Computed values

Cd4Mg3S5Se2 (R3m) was studied in PBEsol+D3, where its mean electron mass equals 0.17 m_e. Within r2SCAN meta-GGA, ilmenite-type Cl3MgNa is found to have a volume of 23 Å³/atom. Within a learned potential, on a structure that the potential relaxed and DFT didn't, AlLaZr (I4/mmm) is found to have a volume by a learned potential, on a structure that it relaxed and DFT didn't of 26.69 Å³ per atom, a formation energy by a learned potential, on a structure that it relaxed and DFT didn't of -0.230 eV per atom and an energy above rivals by a learned potential, on a structure that it relaxed and DFT didn't of 124 meV per atom. Within r2SCAN meta-GGA, NaO5PZr (C2/c) is found to have a nearest neighbours (P–O) of 1.54 Å, a nearest neighbours (Zr–O) of 1.99 Å and a nearest neighbours (Na–O) of 2.20 Å. InRhZr (Pnma) was studied in r2SCAN meta-GGA, where its states at the Fermi level equals 0.49 per eV per atom. Within r2SCAN meta-GGA, Ge3O9TaTl (P-6c2) is found to have an elastic constant (C11) of 120 GPa, an elastic constant (C12) of 30.4 GPa, an elastic constant (C13) of 58.1 GPa, an elastic constant (C33) of 173 GPa and an elastic constant (C44) of 29.1 GPa. Free carriers (electrons) in Ag2BaS3SnTe (P1) was studied in r2SCAN + spin-orbit coupling (remark: The undoped crystal's own electrons and holes change the coefficient by 10 μV/K or more up to 10¹⁸ per cm³ at 900 K, and the second set's often at heavier doping and lower temperature too. Those values hang on the gap, and on giving electrons and holes the same relaxation time. r2SCAN usually makes a gap too narrow. HSE06 gives these bands a gap of 1.31 eV), where its highest power factor over relaxation time (with a coefficient of at least 100 microvolt per K, 300 K) equals 4.8 ×10¹⁰ W/(m K² s). Within HSE06 + spin-orbit coupling, free carriers (electrons) in alpha-Cl2Zn is found to have a Seebeck coefficient at 600 K (doping 1e+18 per cm³) of -474 μV/K, a Seebeck coefficient at 600 K (doping 1e+19 per cm³) of -279 μV/K and a Seebeck coefficient at 600 K (doping 1e+20 per cm³) of -111 μV/K. Within BEEF-vdW, HgP2 (P63/mmc) (remark: doubtful: it relaxed to a cell whose proportions differ from the given one's by over 8%) is found to have a volume of 25 Å³/atom. Within r2SCAN+rVV10, Ag2Se5Ta2 (R-3m) is found to have a net moment of 0.0 μB/atom. Within vdW-DF-C09, F6GaLiRb2 (R-3m) is found to have a calculated widest gap near the Fermi level of 6.405 eV and a calculated gap between filled and empty levels of 6.405 eV. The (10-10) surface of ScFe6Ge6 (P6/mmm) (ending in ScFe2Ge2 over 2 Ge) was studied in r2SCAN meta-GGA, where its work function equals 4.1 eV. Au2GeSe4Sr (I222) was studied in HSE06 + spin-orbit coupling, where its undoped conductivity over relaxation time (a, 600 K) equals 5.4e-05 ×10¹⁸ per Ω m s, its undoped conductivity over relaxation time (a, 900 K) equals 0.0039 ×10¹⁸ per Ω m s, its undoped conductivity over relaxation time (b, 600 K) equals 7.6e-05 ×10¹⁸ per Ω m s, its undoped conductivity over relaxation time (b, 900 K) equals 0.0050 ×10¹⁸ per Ω m s, its undoped conductivity over relaxation time (c, 600 K) equals 9.4e-05 ×10¹⁸ per Ω m s and its undoped conductivity over relaxation time (c, 900 K) equals 0.0064 ×10¹⁸ per Ω m s. BiAlPAs (R3m) was studied in SevenNet-l3i5 (machine-learned potential), where its energy of formation equals -0.1 eV/atom. MgSb (Pbca) was studied in r2SCAN+rVV10, where its distance to the next valence band equals 0.00 eV. Within r2SCAN+rVV10, Ir(111) on Ta-terminated Ta2AlC(0001) (remark: this method failed its lab check) is found to have a work of separation of 6.53 J/m², a work of adhesion (at most twice the metal's surface energy) of 5.81 J/m² and a contact angle of 0 degrees.